Calculations on galena (lead sulfide) (Fm-3m) with r²SCAN+rVV10 yield an energy above hull (E_hull) of 0.0 meV atom⁻¹, an atomization energy per atom of 3.76 eV/atom, a ρ_calc of 7.58 g/cc and a formation energy with SOC of -0.551 eV/atom. In experiments on PbS (Fm-3m), the cohesive energy is 137 kcal/mol, the density is 7500 kg/m³ (cubic, 299 K) and the formation enthalpy is -99 kJ/mol, or -0.513 eV/atom (298 K). With r²SCAN+rVV10, we obtain for Ca2RhP (R3m) a resistivity–mean free path product along the worst axis of 163 ×10⁻¹⁶ Ω m². Calculations on potassium scandium tungstate (C2/c) with r²SCAN shifted to the HSE06 gap yield a n(0) of 2.14, an electronic dielectric constant of 4.57, a real refractive index (589 nm) of 2.20, a long-wavelength Δn of 0.071, an optical birefringence at 589 nm of 0.080 and a νd of 26. With r²SCAN with spin–orbit coupling, we obtain for n-type carriers in arsenic dioxide (Pnma) a Seebeck coefficient S at T = 300 K and doping concentration 1e+18 cm⁻³ of -586 uV/K, a Seebeck coefficient S at T = 300 K and doping concentration 1e+19 cm⁻³ of -389 uV/K, a Seebeck coefficient S at T = 300 K and doping concentration 1e+20 cm⁻³ of -200 uV/K and a Seebeck coefficient S at T = 300 K and doping concentration 1e+21 cm⁻³ of -53 uV/K. Calculations on K3Ca2PdO6 (C2/m) with HSE06 yield a theoretical bandgap of 0.57 eV. Calculations on a-SnO2-ZnO (molar ratio 56:44) with r²SCAN+rVV10 (remark: a learned potential made the glass) yield a volumetric mass density of 6.342 g/cc, a Young's modulus of 124.456 GPa, a mean cation coordination number of 5.255, an average bond distance of 2.047 Å and a formation energy relative to the pure elements of -1.699 eV/atom. With r²SCAN+rVV10 shifted to the HSE06 gap, we obtain for C10H6BrNO2 (P-1) a RI at 589 nm (vibration direction 20° from a) of 1.57, a n (λ = 589 nm, E at 46° to b) of 2.02 and a n (λ = 589 nm, E at 49° to b) of 3.14. With r²SCAN+rVV10, we obtain for Rb3Pa2UAs6 (C2/m) a Nv at 300 K of 2.2e+20 cm⁻³, a splitting between the top valence band and the next same-spin band of 0.12 eV and an absolute energy difference between the majority- and minority-spin VBMs of 0.09 eV. Calculations on YCo3Si2 (Imma) with r2SCAN (remark: metallic, and in good metals electrons carry most of the heat) yield a ratio of bulk to shear moduli (K/G) of 1.54, a vl of 7.13 km s⁻¹, a sound velocity vT (shear mode) of 4.20 km s⁻¹, an average speed of sound of 4.66 km s⁻¹, a T_Debye of 585 K and a κ_min of 1.5 W/(m K). Calculations on strontium on the indium site in Sr2InTaO6 (P21/c) (in the growth that favours it most) with r²SCAN with HSE06 band edges (remark: further charges may be stable) yield a defect formation energy at mid-gap of 0.13 eV. With r2SCAN, we obtain for the a-Al2O3–largely disordered Ir3Lu interface, interfacial oxygen 7 nm⁻² (remark: a learned potential made the glass) a work function of the separated electrode of 3.609 eV. Calculations on a carbon-site vacancy in C18H12Lu2O14 (P-1) (site 2i at 0.13 0.45 0.08) with r²SCAN+rVV10 with HSE06 band edges (remark: further charges may be stable) yield a donor level (+1/0) above Ev of 0.46 eV, a donor level (+1/0) below Ec of 3.87 eV, an acceptor level (0/-1) above Ev of 4.12 eV and an acceptor level (0/-1) below Ec of 0.20 eV.